Computed values

Compound & Space group & System & Functional & Result \\
\hline
Hf$_2$Si$_2$SO$_7$ & #8 & [100]–[010] shear strain: +3.6% & GGA-PBE & strain energy per atom 2.438 meV/atom; shear component of the stress tensor 1.720 GPa \\
magnesium germanium nitride (MgGeN$_2$) & #166 & - & PET-OMAD-S (machine-learned potential) & frequency of the lowest Γ-point optical mode (negative values denote imaginary frequencies) 212.2 1/cm \\